First-principles data

At the r2SCAN+rVV10 level, copper gallium germanide (Cu2GaGe3) in P-4m2, No. 115 shows a cell volume of 98.21 Å³, a number of formula units Z of 1 and a volume per atom of 16.37 Å³.
At the HSE06 level, hafnium titanium platinum sulfide (HfTi2PtS8) in C2/m, No. 12 shows a cell volume of 492.4 Å³, a number of atoms in the cell of 24 and a volume per atom of 20.52 Å³.
At the MACE-MPA-0 (machine-learned potential) level, gadolinium orthogallate in R3c, No. 161 shows a cell volume (hexagonal axes) of 349.6 Å³ and a number of atoms in the cell of 30.
According to optB86b-vdW, orthorhombic thallium fluoride in Pbcm, No. 57 has a unit cell volume of 171.9 Å³ and a number of atoms in the cell of 8.
At the r2SCAN level, lanthanum aluminum oxide (LaAl12O19) in P6_3mc, No. 186 shows a unit cell volume (Z = 2) of 598.4 Å³.
At the HSE06 level, Pt2GaSbS2 in P21 shows a volume of the conventional unit cell of 217.4 Å³ and a number of formula units Z of 2.
According to optB88-vdW, NaAg2InCl6 in R3 has a unit-cell volume (hexagonal axes, Z = 3) of 725.3 Å³.
At the HSEsol level, RbHS in P21/m shows a unit-cell volume of 153.6 Å³ and a number of atoms in the cell of 6.